{"compound": "amorphous niobium-oxygen (28.6 at.% Nb and 71.4 at.% O)", "system": "F_i center, averaged over sites, EF = E_VBM, relative to F2 molecules", "method": "r2SCAN", "remark": "the same calculation in HSE06 failed its lab check; a learned potential made the glass", "ΔEf (charge state 0) [eV]": -1.05, "ΔEf (charge state -1) [eV]": -0.84}
{"compound": "amorphous zinc-tin-oxygen (20 at.% Zn, 20 at.% Sn and 60 at.% O)", "system": "H_O center, mean across sites, Fermi energy at the valence band edge, with molecular H2 and molecular O2 as reference states", "method": "HSE06", "remark": "this method failed its lab check; a learned potential made the glass; only 2 of 6 sites gave a value; the carrier often lies away from the defect", "ΔEf (charge state 0) [eV]": 4.18}
{"compound": "amorphous silicon-nitrogen-oxygen (40 at.% Si, 40 at.% N and 20 at.% O)", "system": "Sc_Si center, site-averaged, EF at VBM, referenced to hcp Sc and elemental Si", "method": "r2SCAN", "remark": "the same calculation in HSE06 failed its lab check in oxides; a learned potential made the glass", "ΔEf (charge state 0) [eV]": 0.07, "ΔEf (charge state -1) [eV]": 0.45}